compound, space group, functional, result
cubic Sr2HfSnO6, "Fm-3m, No. 225", DFT-PBEsol, volume of the unit cell (40 atoms) 541.7 Å³; volume per atom 13.54 Å³
Na2In2OSe3, C2, DFT-PBEsol, volume of the unit cell 404.5 Å³; number of formula units Z 2
tetragonal Mg3Ag2P2S, "P4/mmm, No. 123", DFT-PBEsol, volume of the unit cell (Z = 1) 140.9 Å³
Fe2CoPd, P4/mmm, EAM (force field), volume of the unit cell (4 atoms) 49.50 Å³; volume per atom 12.37 Å³